Calculated properties

At the vdW-DF-cx level, half-Heusler MnPtSn shows a volume of the conventional unit cell of 231.4 Å³ and a number of atoms in the cell of 12. At the DFT-PBE level, Ba2ZrPbO6 (P4/mmm) shows a unit cell volume (Z = 1) of 156.6 Å³ and a volume per atom of 15.66 Å³. At the DFT-r2SCAN level, tetragonal Mg2ZrRh3 (P4/mmm) shows a unit cell volume (6 atoms) of 94.98 Å³. According to DFT-PBEsol, cubic SrNbSe3 (Pm-3m) has a unit cell volume of 127.2 Å³ and a number of atoms in the cell of 5. At the PET-OMat-S (machine-learned potential) level, TaRuIrAl (Pmmm) shows a unit-cell volume of 60.35 Å³ and a number of formula units Z of 1. At the DFT-PBEsol level, ZrGe2O6 (P-31m) shows a volume of the conventional unit cell of 94.24 Å³ and a number of formula units Z of 1. At the MACE-MPA-0 (machine-learned potential) level, MgHfTiO5 (Amm2) shows a unit-cell volume (32 atoms) of 404.7 Å³. At the r²SCAN+rVV10 level, tetragonal praseodymium vanadate (I4_1/amd) shows a volume of the conventional unit cell (24 atoms) of 352.8 Å³ and a volume per atom of 14.70 Å³. According to PET-OMat-S (machine-learned potential), triclinic In2SiS5 (P1) has a volume of the unit cell of 231.1 Å³, a number of atoms in the cell of 8 and a volume per atom of 28.89 Å³. According to DFT-HSE06, trigonal MgZn2As2 (P-3m1) has a unit-cell volume (Z = 1) of 96.25 Å³ and a volume per atom of 19.25 Å³. At the DFT-r2SCAN level, orthorhombic Sc3AsTe (Pnma) shows a unit cell volume of 442.8 Å³ and a number of formula units Z of 4. According to DFT-r2SCAN, cubic Gd3Au4Bi4 (P-43m) has a cell volume V (11 atoms) of 314.1 Å³. According to PET-OMat-S (machine-learned potential), orthorhombic W3MoSi8 (Immm) has a conventional cell volume of 327.7 Å³ and a number of atoms in the cell of 24. According to DFT (LDA), Ga5AsSb4 (R3m) has a cell volume (hexagonal axes) of 800.6 Å³ and a number of formula units Z of 3. According to optB88-vdW, hexagonal ThRh2 (P6_3/mmc) has a volume of the unit cell of 115.9 Å³ and a number of formula units Z of 2. According to DFT (LDA), rhombohedral KYS2 (R-3m) has a cell volume V (hexagonal axes) of 288.3 Å³, a number of formula units Z of 3 and a volume per atom of 24.02 Å³. According to DFT-r2SCAN, trigonal Ru2Al2Ge (P-3m1) has a conventional cell volume (5 atoms) of 76.90 Å³. According to DFT-PBEsol, B1 magnesium monoxide has a cell volume of 74.96 Å³ and a number of atoms in the cell of 8. At the r²SCAN+U level, monoclinic KMnO2 (P2_1/m) shows a unit cell volume of 711.4 Å³ and a number of atoms in the cell of 48. According to DFT-r2SCAN, tetragonal manganese bismuthide (P4/mmm) has a unit cell volume (Z = 1) of 46.40 Å³. According to r²SCAN+rVV10, orthorhombic InB3N4 (Imm2) has a unit-cell volume of 177.3 Å³ and a number of formula units Z of 2. At the GFN1-xTB (tight binding) level, rocksalt lead monotelluride (Fm-3m) shows a cell volume (Z = 4) of 241.3 Å³. According to DFT-PBEsol, orthorhombic Ti2Si (Immm) has a cell volume V of 89.72 Å³, a number of formula units Z of 2 and a volume per atom of 14.95 Å³. According to DFT-r2SCAN, tetragonal Zn5In2S8 (I-4m2) has a volume of the unit cell (30 atoms) of 648.6 Å³.